At the DFT-r2SCAN level, Zr3Ni2PdAl3 [P-62m] shows an Al-site Vzz of 0.80 ×10²¹ V/m², an Al-site field-gradient asymmetry parameter of 0.31, an absolute value of the nuclear quadrupole coupling constant of aluminum of 2.83 MHz and a frequency of the uppermost Al NQR line of 0.834 MHz.
At the DFT-r2SCAN level, Ba3Ni3Ga8 [Immm] shows a reflectivity (450 nm) of 47 %, a reflectivity (550 nm) of 52 %, a reflectivity (633 nm) of 55 % and a reflectivity (650 nm) of 55 %.